formula; symmetry; system; method; calculated gap between filled and empty levels [eV]
AlCoMn2; F-43m; Sn_Co, 1 in 8; HSE06; 0.000
ordered HgS0.25Se0.5Te0.25; I-42m; -; sX-LDA; 0.000
Hg5Cd2Te7; I-4m2; neutral Hg_Te (site 2 of 4), 28-atom cell; HSE06; 0.041
C54 Al2Ru; -; In_Ru, 1 in 8; r²SCAN; 0.000